Simulation summary

Compound & Symmetry & Method & Result \\
\hline
FrRbTe2 & #62 & r2SCAN+rVV10 & mean Bader charge (Fr) 0.76 e; mean Bader charge (Rb) 0.79 e; mean Bader charge (Te) -0.77 e \\
Li2ScTiO4 & Imm2 & r2SCAN+U & mean Bader charge (Li) 0.90 e; mean Bader charge (Sc) 2.04 e; mean Bader charge (Ti) 2.03 e; mean Bader charge (O) -1.47 e \\